Computed values

r2SCAN meta-GGA predicts that Ti6Ga2Ge4C3 in C2/c has a unit cell volume (60 atoms) of 873.0 Å³.